DFT results

- O₁₅Te₃W₂ [C2/c]: r2SCAN, harmonic first phonon band gap edge ratio from r2SCAN (upper/lower, 1 when there is no gap) 1.17, highest r2SCAN phonon frequency 1061 1/cm, lowest Γ-point optical phonon frequency (r2SCAN, negative if imaginary) 49 1/cm, centroid of the Te-projected phonon DOS calculated with r2SCAN 255 1/cm, square root of the one-axis MSD of tellurium atoms at 298 K calculated with the r²SCAN functional 0.05 Å, square root of the one-axis MSD of tellurium atoms at 0 K calculated with the r²SCAN functional 0.0267 Å
- Zn2(PO4)(OH) [P-1]: r2SCAN, harmonic first phonon band gap edge ratio from r2SCAN (upper/lower, 1 when there is no gap) 1.02, highest r2SCAN phonon frequency 3639 1/cm, lowest Γ-point optical phonon frequency (r2SCAN, negative if imaginary) 93 1/cm